Calculations on La3Ru intermetallic in Pnma with DFT-r2SCAN yield an ε_2^inter(0.5 eV) of 92, an ε_2^inter(0.75 eV) of 57, an ε_2^inter(1 eV) of 45, an ε_2^inter(1.25 eV) of 36, an ε_2^inter(1.5 eV) of 28 and an ε_2^inter(2 eV) of 21.

With DFT-r2SCAN, we obtain for MgPd5Au6 intermetallic in Immm an ε_2^inter(3 eV) of 11 and an ε_2^inter(5 eV) of 5.0.